Calculated properties

Q: What does r²SCAN+rVV10 give for the α-Ti$_{3}$SiC$_{2}$ (0001)/cubic TaN (100) interface, coincidence cell 2?
A: The work per unit area to separate the interface into two free surfaces is 3.82 J/m^2, the minimum atom–atom distance between film and substrate is 2.02 Å and the CPD is 1.74 eV.

Task: estimate the r²SCAN+rVV10 result for CuZn (110) deposited on polar orthorhombic hafnia-structured ZrO$_{2}$ (100) (remark: this method failed a lab check: a work of adhesion's change between two substrates).
Answer: reversible work per unit area to separate the interface into two free surfaces 0.94 J/m^2, work of adhesion (limited to the metal's work of cohesion) 0.94 J/m^2 and contact angle θ 115 °